First-principles data

Formula; Symmetry; Method; Unit-cell volume (Z = 4) [Å³]
orthorhombic PbIBr; No. 62; DFT-r2SCAN; 415.7